First-principles data

SevenNet-l3i5 (machine-learned potential) run on TiTaCu in P4/nmm finished: volume of the unit cell = 95.55 Å³, number of atoms in the cell = 6
DFT-PBEsol run on GaAlN₂ in Pca2₁ finished: volume of the unit cell = 174.5 Å³, number of formula units Z = 4, volume per atom = 10.91 Å³